r2SCAN+rVV10 predicts that NeMoI3 in P-6, No. 174 has a volume of the unit cell of 353.7 Å³ and a number of atoms in the cell of 10.
BLYP predicts that Cu2InAlO4 in P-3m1, No. 164 has a cell volume V of 102.6 Å³ and a number of formula units Z of 1.
r2SCAN+D3(BJ) predicts that SrO4 in P2/m, No. 10 has a conventional cell volume (5 atoms) of 73.16 Å³.
PET-OMat-S (machine-learned potential) predicts that NiCu in P-6m2, No. 187 has a volume of the unit cell (2 atoms) of 22.39 Å³.
PBEsol predicts that YNiHgGe2 in I-4m2, No. 119 has a volume of the conventional unit cell of 181.7 Å³, a number of formula units Z of 2 and a volume per atom of 18.17 Å³.
HSE06+D3(BJ) gives NbO2 in Cm, No. 8 a conventional cell volume (6 atoms) of 70.79 Å³.
PET-OMat-S (machine-learned potential) gives MnPd6Bi in P4/mmm, No. 123 a unit cell volume (Z = 1) of 131.0 Å³ and a volume per atom of 16.38 Å³.
HISS predicts that Nb4V3Mo2 in P-3m1, No. 164 has a cell volume V of 141.1 Å³, a number of atoms in the cell of 9 and a volume per atom of 15.68 Å³.
PBEsol predicts that Au2SnS2Se in Cmc2_1, No. 36 has a volume of the conventional unit cell (24 atoms) of 615.7 Å³ and a volume per atom of 25.66 Å³.
PET-OMat-S (machine-learned potential) gives BaSnSTe in Pmm2, No. 25 a volume of the conventional unit cell of 285.7 Å³, a number of atoms in the cell of 8 and a volume per atom of 35.72 Å³.
r²SCAN predicts that CaCuHg2F8 in P-1, No. 2 has a conventional cell volume of 163.1 Å³ and a number of atoms in the cell of 12.
HISS+SOC predicts that In2PSb in C2/m, No. 12 has a volume of the conventional unit cell of 190.7 Å³ and a number of formula units Z of 2.
PBE gives H3B7O9 in C2, No. 5 a conventional cell volume of 1039 Å³ and a number of formula units Z of 2.
PBEsol predicts that LiSrAl3N4 in P-1, No. 2 has a unit-cell volume of 411.5 Å³ and a number of formula units Z of 4.
HSE06+D3 gives Li2(NH2)Br in Pmmn a unit cell volume of 142.9 Å³, a number of formula units Z of 2 and a volume per atom of 11.91 Å³.
r2SCAN+rVV10 gives La4AuTe3 in Cmmm, No. 65 a unit cell volume of 527.2 Å³ and a number of atoms in the cell of 16.